Computed values

When Mg on In's site in Cu2In2TeS3 (C2) is calculated with HSE06, the ε(0/-) − E_v is 0.04 eV and the E_c − ε(0/-) is 1.00 eV.
When Hᵢ in tetragonal Sc₂Sr₃O₆ (#139) is calculated with r2SCAN with HSE06 band edges, the ε(+/-) − E_v is 2.26 eV and the E_c − ε(+/-) is 1.79 eV.
When V_{Ca} in monoclinic Al₂Ca₄Si₂O₁₁ (#5) (crystallographic site 2a located at 0, 0, 0) is calculated with r2SCAN with HSE06 band edges (remark: further charges may be stable), the ε(-/2-) − E_v is 1.80 eV and the E_c − ε(-/2-) is 4.77 eV.
We ran r2SCAN+rVV10 with HSE06 band edges on N on O's site in MoO3-II (P21/m) (site 2e at 0.23 0.25 0.45) (remark: further charges may be stable) and found that its ε(3+/+) − E_v is 1.67 eV, its E_c − ε(3+/+) is 1.62 eV, its ε(+/-) − E_v is 2.08 eV and its E_c − ε(+/-) is 1.21 eV.
We ran r2SCAN on C on O's site next to Nb on Hf's site in monoclinic HfO2 (P21/c) (remark: C_O–Nb_Hf(+7) may not be converged; C_O–Nb_Hf(+5) may not be converged) and found that its ε(7+/5+) − E_v is 1.08 eV.
We ran HSE06 on O_{P} in CuPt-ordered InAs₀.₅P₀.₅ and found that its ε(+/0) − E_v is 0.83 eV and its E_c − ε(+/0) is 0.00 eV.
When Sb_{S} in stibnite (Sb₂S₃) (4c position, (x, y, z) = (0.38, 0.25, 0.56)) is calculated with r2SCAN+rVV10 with HSE06 band edges, the ε(3+/+) − E_v is 0.68 eV, the E_c − ε(3+/+) is 1.15 eV, the ε(+/-) − E_v is 1.02 eV and the E_c − ε(+/-) is 0.80 eV.
We ran DD-RSH-CAM on V_{Mg} in tetragonal ordered Mg₀.₂₅Hg₀.₂₅Zn₀.₅S (#121) and found that its ε(2+/0) − E_v is 1.19 eV, its E_c − ε(2+/0) is 2.11 eV, its ε(0/2-) − E_v is 1.68 eV and its E_c − ε(0/2-) is 1.62 eV.
We ran PBE0 on a Ga_{In}-Ga_{In} pair in bixbyite In₂O₃ and found that its ε(+/0) − E_v is 0.95 eV.
When Znᵢ in orthorhombic ZnCa₂O₃ (#36) is calculated with r2SCAN with HSE06 band edges (remark: further charges may be stable), the ε(2+/+) − E_v is 2.82 eV, the E_c − ε(2+/+) is 1.25 eV, the ε(+/0) − E_v is 3.09 eV and the E_c − ε(+/0) is 0.98 eV.
We ran r2SCAN+rVV10 with HSE06 band edges on Re_{Mo} in orthorhombic ordered W₀.₅Mo₀.₅S₂ (#38) and found that its ε(+/0) − E_v is 1.17 eV and its E_c − ε(+/0) is 0.36 eV.
When a C_{N}-Sn_{Ga} pair in wurtzite GaN is calculated with HSE06, the ε(+/0) − E_v is 0.15 eV and the E_c − ε(+/0) is 3.04 eV.
We ran r2SCAN with HSE06 band edges on interstitial O in Pb3GeO5 (P21) (remark: further charges may be stable) and found that its ε(2+/+) − E_v is 0.72 eV, its E_c − ε(2+/+) is 2.58 eV, its ε(+/0) − E_v is 0.73 eV, its E_c − ε(+/0) is 2.57 eV, its ε(0/2-) − E_v is 1.45 eV and its E_c − ε(0/2-) is 1.86 eV.
We ran PBE0 on O vacancy in wurtzite BeO (P63mc) (remark: some electrons of v_O(-4) may be the host's own; v_O(-4) has rearranged away from the named sites; v_O(-4) may not be converged; the host may rearrange around v_O(-4)) and found that its ε(2-/4-) − E_v is 9.23 eV.
We ran HSE06 on N_{S} in tetragonal ordered Mg₀.₅Zn₀.₅S (#115) and found that its ε(3+/2+) − E_v is 0.46 eV, its E_c − ε(3+/2+) is 3.35 eV, its ε(0/-) − E_v is 0.80 eV and its E_c − ε(0/-) is 3.00 eV.
We ran HSE06 on Cu vacancy in Cu2InGaS4 (I-4) (site 2a at 0 0 0) and found that its ε(0/-) − E_v is 0.08 eV and its E_c − ε(0/-) is 1.59 eV.
We ran HSE06 on V_{Ru} in RuNbSb half-Heusler and found that its ε(2+/+) − E_v is 1.00 eV, its E_c − ε(2+/+) is 0.01 eV, its ε(+/0) − E_v is 1.02 eV and its E_c − ε(+/0) is 0.00 eV.
We ran HSE06 on O_{As} in orthorhombic ZnSiAsP (#24) and found that its ε(+/-) − E_v is 1.14 eV and its E_c − ε(+/-) is 0.67 eV.
We ran r2SCAN+rVV10 with HSE06 band edges on N on Te's site in Zn4Te3Se (P-43m) and found that its ε(0/-) − E_v is 0.08 eV and its E_c − ε(0/-) is 2.00 eV.
We ran r2SCAN+rVV10 with HSE06 band edges on V_{P} in monoclinic SrPTe₃ (#14) and found that its ε(+/-) − E_v is 1.11 eV and its E_c − ε(+/-) is 0.74 eV.
When F_{S} in orthorhombic GaScSr₂S₅ (#36) (crystallographic site 4a located at 0, 0.35, 0.68) is calculated with HSE06 (remark: further charges may be stable), the ε(+/0) − E_v is 2.88 eV and the E_c − ε(+/0) is 0.05 eV.
We ran DD-RSH-CAM on Mn_{Ca} in rhombohedral Ca₈AsP₃I₄ (#166) (Wyckoff position 18h (0.16, 0.84, 0.6)) and found that its ε(+/0) − E_v is 0.08 eV and its E_c − ε(+/0) is 2.67 eV.
When Vac_{V} in columbite-type V₂MgO₆ is calculated with HSE06, the ε(+/0) − E_v is 0.48 eV, the E_c − ε(+/0) is 3.09 eV, the ε(0/-) − E_v is 2.24 eV, the E_c − ε(0/-) is 1.32 eV, the ε(-/2-) − E_v is 2.37 eV and the E_c − ε(-/2-) is 1.19 eV.
When Ti_{Al} in orthorhombic Al₂Sr₂O₅ (#46) (crystallographic site 4a located at 0, 0, 0.5) is calculated with HSE06 (remark: further charges may be stable), the ε(+/0) − E_v is 2.96 eV and the E_c − ε(+/0) is 1.61 eV.
When Cr_{Zn} in cubic ordered Cd₀.₂₅Zn₀.₇₅S (#215) is calculated with r2SCAN with HSE06 band edges (remark: further charges may be stable), the ε(2+/+) − E_v is 0.19 eV, the E_c − ε(2+/+) is 2.75 eV, the ε(+/0) − E_v is 1.15 eV, the E_c − ε(+/0) is 1.79 eV, the ε(0/-) − E_v is 2.58 eV and the E_c − ε(0/-) is 0.36 eV.
When Baᵢ in monoclinic Mo₃BaO₁₀ (#14) is calculated with r2SCAN with HSE06 band edges (remark: further charges may be stable), the ε(2+/+) − E_v is 2.75 eV and the E_c − ε(2+/+) is 1.02 eV.
When H on S's site in zinc-blende ZnS (F-43m) is calculated with DD-RSH-CAM, the ε(+/-) − E_v is 3.06 eV and the E_c − ε(+/-) is 1.02 eV.
We ran r2SCAN with HSE06 band edges on Ra_{In} in orthorhombic In₂Ra₂O₅ (#46) (site 4b, x/a = 0.25, y/b = 0.56, z/c = 0.02) (remark: further charges may be stable) and found that its ε(0/-) − E_v is 1.19 eV and its E_c − ε(0/-) is 0.70 eV.
We ran r2SCAN on a N_{Ge}-Si_{Ge} pair in diamond-cubic Ge (#227) and found that its ε(+/0) − E_v is -0.12 eV and its ε(0/-) − E_v is 0.14 eV.
We ran HSE06 on Al on Sn's site in MgSnN2 (Pna21) (remark: further charges may be stable) and found that its ε(0/-) − E_v is 0.50 eV and its E_c − ε(0/-) is 1.77 eV.
When C_{O} in orthorhombic MgSeO₄ (#63) (on the 8g position, fractional coordinates 0.25, 0.47, 0.25) is calculated with HSE06, the ε(2+/+) − E_v is 1.98 eV, the E_c − ε(2+/+) is 3.36 eV, the ε(+/0) − E_v is 4.99 eV and the E_c − ε(+/0) is 0.36 eV.